Simulation summary

In₂Se₃ (space group Cm)
functional: rVV10
unit-cell volume (10 atoms): 271.4 Å³

Ga₅InP₆ (space group P3m1)
functional: DFT (PBEsol)
unit cell volume: 251.2 Å³
number of formula units Z: 1
volume per atom: 20.93 Å³

Al₄Ni (space group R-3m)
functional: EAM (force field)
remark: doubtful: it relaxed to a cell whose proportions differ from the given one's by over 8%
conventional cell volume (hexagonal axes, Z = 3): 234.1 Å³
volume per atom: 15.61 Å³

Ta2Pb (space group I4/mmm)
functional: vdW-DF3-opt1
volume of the conventional unit cell (Z = 2): 117.4 Å³

NbRh₂Zr₂ (space group Immm)
functional: r2SCAN meta-GGA
unit cell volume: 188.9 Å³
number of atoms in the cell: 10
volume per atom: 18.89 Å³

Mo₂V₃ (space group Fmmm)
functional: HSE06 hybrid DFT
volume of the conventional unit cell (20 atoms): 277.1 Å³
volume per atom: 13.86 Å³

Cl₆MnTi (space group R-3)
functional: DFT (PBEsol)
cell volume (hexagonal axes, Z = 3): 520.7 Å³

BN₂V (space group P-6m2)
functional: rVV10
remark: not the ground state; doubtful
volume of the unit cell: 47.92 Å³
number of atoms in the cell: 4

NbSe₂ (space group R-3m)
functional: rev-vdW-DF2
conventional cell volume (hexagonal axes, Z = 3): 202.8 Å³

CdS₂Zn (space group P-4m2)
functional: AM05
volume of the conventional unit cell (4 atoms): 89.28 Å³

BaGeTeO6 (space group P-6c2)
functional: r²SCAN+D3(BJ)-ATM
cell volume: 261.8 Å³
number of formula units Z: 2
volume per atom: 14.54 Å³

Ag₆CaZn₆ (space group Immm)
functional: r2SCAN meta-GGA
cell volume: 434.2 Å³
number of atoms in the cell: 26